Simulation summary

According to r2SCAN + spin-orbit coupling, tetragonal AlZn2CuTe4 (I-42m, No. 121) has a undoped conductivity over relaxation time (900 K) of 0.00036 ×10¹⁸ per Ω m s.